DFT results

SG4 predicts that tetragonal K2GaF5 (space group P4/mmm) has a lowest optical phonon at the zone centre (negative if imaginary) of 54.57 cm⁻¹, a mean electronic relative permittivity of 1.911, a long-wavelength refractive index (mean over directions) of 1.382 and a birefringence (extraordinary less ordinary index) of 0.032.